Simulation summary

DFT-r2SCAN run on Ni2SnSb3As2 (P-1, No. 2) finished: magnetic moment per formula unit = 0.00 μB
DFT-r2SCAN run on CoAlB (Pmmn, No. 59) finished: magnetic moment per formula unit = 0.00 μB
DFT-HSE06 run on KLi2YF6 (Fm-3m, No. 225) finished: magnetic moment per formula unit = 0.00 μB
r2SCAN+U+rVV10 run on CsLiMnCl6 (P312, No. 149) finished: magnetic moment per formula unit = 3.00 μB
r2SCAN+rVV10 run on RbK2AgBr5 (Cmc2_1, No. 36) finished: magnetic moment per formula unit = 0.00 μB
DFT-PBEsol run on Co4BC (I422) (remark: doubtful; another spin order may be lower) finished: magnetic moment per formula unit = 3.96 μB
r2SCAN+rVV10 run on CuInHfSe3 (Cmcm, No. 63) finished: magnetic moment per formula unit = 0.00 μB
DFT-r2SCAN run on Ni4AlGe3 (Cm, No. 8) finished: magnetic moment per formula unit = 0.00 μB